Calculated properties

When CaScO(BO3) [P21/m] is calculated with r2SCAN, the unit cell volume (Z = 2) is 161.4 Å³ and the volume per atom is 11.53 Å³.
We ran r2SCAN on RuZr4 [R-3m, No. 166] and found that its unit cell volume (hexagonal axes, 15 atoms) is 308.4 Å³.
When CuRuCaSi2 [I-4m2, No. 119] is calculated with r2SCAN, the unit cell volume (10 atoms) is 163.0 Å³ and the volume per atom is 16.30 Å³.
When Ru3Pt2 [I4/mmm, No. 139] is calculated with PBE, the unit cell volume is 145.0 Å³ and the number of formula units Z is 2.